First-principles data

## ThOS (P4/nmm)
Boltzmann equation in the hybrid HSE06 results
wave-like tunneling fraction of κ_L at 300 K from the Boltzmann transport equation with HSE06: 1.19 %
ratio of maximum to minimum directional lattice thermal conductivity at 300 K from the Boltzmann transport equation with HSE06: 1.69
lattice contribution to the thermal conductivity at 300 K, minimized over direction (Boltzmann equation, HSE06 hybrid functional): 7.50 W/m-K
mode-averaged relative phonon linewidth ⟨Γ/ω⟩ (HSE06 + BTE, 300 K): 1.27 %
direction-averaged lattice thermal conductivity κ_lat at 300 K from the HSE06 phonon BTE: 10.95 W/m-K
average lattice thermal conductivity at 300 K for a grain size of 20 nm (HSE06): 4.28 W/m-K

## BeZnSi2As4 (I-42m, no. 121)
Boltzmann equation in the hybrid HSE06 results
wave-like tunneling fraction of κ_L at 300 K from the Boltzmann transport equation with HSE06: 0.21 %
ratio of maximum to minimum directional lattice thermal conductivity at 300 K from the Boltzmann transport equation with HSE06: 1.25
lattice contribution to the thermal conductivity at 300 K, minimized over direction (Boltzmann equation, HSE06 hybrid functional): 36.59 W/m-K
mode-averaged relative phonon linewidth ⟨Γ/ω⟩ (HSE06 + BTE, 300 K): 0.34 %
κ_l,avg (HSE06, T = 300 K): 42.6 W/m-K